{"compound": "magnesium zinc fluoride (Mg₂ZnF₆)", "space_group": "No. 164", "system": "T/K = 600", "method": "DFT-r2SCAN", "lattice thermal conductivity [W/mK]": 2.4, "lattice thermal conductivity κ_pure of isotopically pure material [W/mK]": 2.4, "phonon thermal conductivity for a grain size of 100 nm [W/mK]": 2.2, "thermal diffusivity of the lattice [mm²/s]": 0.68, "CV [MJ/(m³ K)]": 3.51, "heat-capacity-weighted relative anharmonic linewidth (% of phonon frequency)": 5.3}
{"compound": "monoclinic dibarium titanate", "system": "T/K = 300", "method": "DFT-r2SCAN", "lattice thermal conductivity along the a axis [W/mK]": 1.1, "phonon thermal conductivity along b [W/mK]": 1.6, "κph ∥ c [W/mK]": 1.1}
{"compound": "TaO₂I", "space_group": "No. 63", "system": "T/K = 300", "method": "r²SCAN+rVV10", "lattice thermal conductivity along the a axis [W/mK]": 20, "phonon thermal conductivity along b [W/mK]": 1.3, "κph ∥ c [W/mK]": 16}
{"compound": "wurtzite cadmium monoxide", "space_group": "No. 186", "system": "T/K = 300", "method": "DFT-r2SCAN", "lattice thermal conductivity [W/mK]": 15, "lattice thermal conductivity κ_pure of isotopically pure material [W/mK]": 15, "phonon thermal conductivity for a grain size of 100 nm [W/mK]": 9.9, "thermal diffusivity of the lattice [mm²/s]": 6.7, "CV [MJ/(m³ K)]": 2.18, "heat-capacity-weighted relative anharmonic linewidth (% of phonon frequency)": 1.4}
{"compound": "cobalt(IV) oxide", "space_group": "No. 12", "system": "T/K = 300", "method": "r²SCAN+U+rVV10", "lattice thermal conductivity along the a axis [W/mK]": 250, "phonon thermal conductivity along b [W/mK]": 210, "κph ∥ c [W/mK]": 90}
{"compound": "PtSiS", "space_group": "No. 29", "system": "T/K = 300", "method": "DFT-r2SCAN", "lattice thermal conductivity [W/mK]": 35, "lattice thermal conductivity κ_pure of isotopically pure material [W/mK]": 36, "phonon thermal conductivity for a grain size of 100 nm [W/mK]": 13, "thermal diffusivity of the lattice [mm²/s]": 16, "CV [MJ/(m³ K)]": 2.16, "heat-capacity-weighted relative anharmonic linewidth (% of phonon frequency)": 0.22}
{"compound": "calcium platinum rhodium oxide (Ca₂PtRhO₆)", "space_group": "No. 12", "system": "T/K = 600", "method": "DFT-r2SCAN", "lattice thermal conductivity [W/mK]": 9.3, "lattice thermal conductivity κ_pure of isotopically pure material [W/mK]": 9.4, "phonon thermal conductivity for a grain size of 100 nm [W/mK]": 7.1, "thermal diffusivity of the lattice [mm²/s]": 2.7, "CV [MJ/(m³ K)]": 3.42, "heat-capacity-weighted relative anharmonic linewidth (% of phonon frequency)": 1.9}
{"compound": "gallium aluminum oxide (Ga₃AlO₆)", "space_group": "No. 2", "system": "T/K = 300", "method": "DFT-r2SCAN", "lattice thermal conductivity [W/mK]": 16, "lattice thermal conductivity κ_pure of isotopically pure material [W/mK]": 16, "phonon thermal conductivity for a grain size of 100 nm [W/mK]": 8.0, "thermal diffusivity of the lattice [mm²/s]": 5.5, "CV [MJ/(m³ K)]": 2.89, "heat-capacity-weighted relative anharmonic linewidth (% of phonon frequency)": 1.1}
{"compound": "BaMgO2", "space_group": "P3121", "system": "at 300 K", "method": "DFT-r2SCAN", "lattice thermal conductivity along the a axis [W/mK]": 4.2, "phonon thermal conductivity along b [W/mK]": 4.2, "κph ∥ c [W/mK]": 4.4}
{"compound": "magnesium nickel platinum oxide (MgNiPt₂O₆)", "space_group": "No. 65", "system": "T/K = 600", "method": "r²SCAN+U", "lattice thermal conductivity [W/mK]": 13, "lattice thermal conductivity κ_pure of isotopically pure material [W/mK]": 13, "phonon thermal conductivity for a grain size of 100 nm [W/mK]": 7.8, "thermal diffusivity of the lattice [mm²/s]": 3.7, "CV [MJ/(m³ K)]": 3.55, "heat-capacity-weighted relative anharmonic linewidth (% of phonon frequency)": 2.9}
{"compound": "MnTi2O5", "space_group": "Cmcm", "system": "at 300 K", "method": "r²SCAN+U", "lattice thermal conductivity along the a axis [W/mK]": 7.4, "phonon thermal conductivity along b [W/mK]": 5.8, "κph ∥ c [W/mK]": 6.4}
{"compound": "chromium antimony trisulfide", "space_group": "No. 62", "system": "T/K = 600", "method": "r²SCAN+rVV10", "lattice thermal conductivity [W/mK]": 2.0, "lattice thermal conductivity κ_pure of isotopically pure material [W/mK]": 2.0, "phonon thermal conductivity for a grain size of 100 nm [W/mK]": 1.7, "thermal diffusivity of the lattice [mm²/s]": 1.0, "CV [MJ/(m³ K)]": 1.98, "heat-capacity-weighted relative anharmonic linewidth (% of phonon frequency)": 3.7}
{"compound": "SnGe₃O₈", "space_group": "No. 71", "system": "T/K = 300", "method": "DFT-r2SCAN", "lattice thermal conductivity [W/mK]": 23, "lattice thermal conductivity κ_pure of isotopically pure material [W/mK]": 24, "phonon thermal conductivity for a grain size of 100 nm [W/mK]": 13, "thermal diffusivity of the lattice [mm²/s]": 7.8, "CV [MJ/(m³ K)]": 2.90, "heat-capacity-weighted relative anharmonic linewidth (% of phonon frequency)": 1.1}
{"compound": "kutnahorite (CaMn(CO₃)₂)", "system": "T/K = 600", "method": "r²SCAN+U", "lattice thermal conductivity along the a axis [W/mK]": 2.5, "phonon thermal conductivity along b [W/mK]": 2.5, "κph ∥ c [W/mK]": 2.2}
{"compound": "Zr2N2S", "space_group": "P63/mmc", "system": "at 300 K", "method": "DFT-r2SCAN", "lattice thermal conductivity [W/mK]": 19, "lattice thermal conductivity κ_pure of isotopically pure material [W/mK]": 20, "phonon thermal conductivity for a grain size of 100 nm [W/mK]": 12, "thermal diffusivity of the lattice [mm²/s]": 8.5, "CV [MJ/(m³ K)]": 2.21, "heat-capacity-weighted relative anharmonic linewidth (% of phonon frequency)": 0.81}
{"compound": "strontium aluminum ruthenium oxide (Sr₂AlRuO₆)", "space_group": "No. 225", "system": "T/K = 300", "method": "DFT-r2SCAN", "lattice thermal conductivity [W/mK]": 8.5, "lattice thermal conductivity κ_pure of isotopically pure material [W/mK]": 8.6, "phonon thermal conductivity for a grain size of 100 nm [W/mK]": 7.2, "thermal diffusivity of the lattice [mm²/s]": 3.0, "CV [MJ/(m³ K)]": 2.84, "heat-capacity-weighted relative anharmonic linewidth (% of phonon frequency)": 2.0}
{"compound": "lithium strontium osmium oxide (LiSr₃OsO₆)", "space_group": "No. 167", "system": "T/K = 300", "method": "DFT-r2SCAN", "lattice thermal conductivity [W/mK]": 3.2, "lattice thermal conductivity κ_pure of isotopically pure material [W/mK]": 3.2, "phonon thermal conductivity for a grain size of 100 nm [W/mK]": 2.5, "thermal diffusivity of the lattice [mm²/s]": 1.3, "CV [MJ/(m³ K)]": 2.51, "heat-capacity-weighted relative anharmonic linewidth (% of phonon frequency)": 4.6}
{"compound": "scandium osmium chloride (Sc₄OsCl₄)", "space_group": "No. 15", "system": "T/K = 600", "method": "DFT-r2SCAN", "lattice thermal conductivity [W/mK]": 1.5, "lattice thermal conductivity κ_pure of isotopically pure material [W/mK]": 1.5, "phonon thermal conductivity for a grain size of 100 nm [W/mK]": 1.3, "thermal diffusivity of the lattice [mm²/s]": 0.80, "CV [MJ/(m³ K)]": 1.85, "heat-capacity-weighted relative anharmonic linewidth (% of phonon frequency)": 4.4}
{"compound": "magnesium telluride", "space_group": "No. 160", "system": "T/K = 300", "method": "r²SCAN+rVV10", "lattice thermal conductivity [W/mK]": 12, "lattice thermal conductivity κ_pure of isotopically pure material [W/mK]": 12, "phonon thermal conductivity for a grain size of 100 nm [W/mK]": 5.2, "thermal diffusivity of the lattice [mm²/s]": 9.9, "CV [MJ/(m³ K)]": 1.16, "heat-capacity-weighted relative anharmonic linewidth (% of phonon frequency)": 0.89}
{"compound": "lithium triniobate", "space_group": "No. 14", "system": "T/K = 300", "method": "DFT-r2SCAN", "lattice thermal conductivity along the a axis [W/mK]": 2.4, "phonon thermal conductivity along b [W/mK]": 3.4, "κph ∥ c [W/mK]": 2.4}
{"compound": "barium indium phosphide (BaIn₂P₂)", "space_group": "No. 194", "system": "T/K = 600", "method": "r²SCAN+rVV10", "lattice thermal conductivity along the a axis [W/mK]": 3.9, "phonon thermal conductivity along b [W/mK]": 3.9, "κph ∥ c [W/mK]": 2.5}
{"compound": "magnesium hafnium oxide (Mg₂HfO₄)", "space_group": "No. 12", "system": "T/K = 300", "method": "DFT-r2SCAN", "lattice thermal conductivity along the a axis [W/mK]": 9.5, "phonon thermal conductivity along b [W/mK]": 18, "κph ∥ c [W/mK]": 12}
{"compound": "AgInGeSe₄", "space_group": "No. 82", "system": "T/K = 300", "method": "r²SCAN+rVV10", "lattice thermal conductivity along the a axis [W/mK]": 2.4, "phonon thermal conductivity along b [W/mK]": 2.4, "κph ∥ c [W/mK]": 2.1}
{"compound": "Ca₂Mn(PO₄)₂·2H₂O", "space_group": "No. 2", "system": "T/K = 300", "method": "r²SCAN+U", "lattice thermal conductivity [W/mK]": 3.4, "lattice thermal conductivity κ_pure of isotopically pure material [W/mK]": 3.4, "phonon thermal conductivity for a grain size of 100 nm [W/mK]": 2.8, "thermal diffusivity of the lattice [mm²/s]": 1.4, "CV [MJ/(m³ K)]": 2.43, "heat-capacity-weighted relative anharmonic linewidth (% of phonon frequency)": 2.9}